Task: estimate the vdW-DF-cx result for Ba2ZrTiO6 in Pmm2 (+1% biaxial strain in the (010) plane) (remark: doubtful).
Answer: hole effective mass (harmonic mean over directions) 1.299 m₀